compound; symmetry; functional; result
AuPt2CaO6; Cmmm; DFT (r2SCAN); "interband contribution to ε_2 at 3 eV 5.4; interband contribution to ε_2 at 5 eV 7.2"
NaMgAl(SO4)3; R3c; DFT (r2SCAN); "magnitude of the Mg quadrupole coupling constant 1.62 MHz; frequency of the uppermost Mg NQR line 0.487 MHz; main component V_zz of the EFG tensor at Al -0.169 ×10²¹ V/m²; EFG asymmetry (Al) 0.00; magnitude of the Al quadrupole coupling constant 0.598 MHz; frequency of the uppermost Al NQR line 0.179 MHz"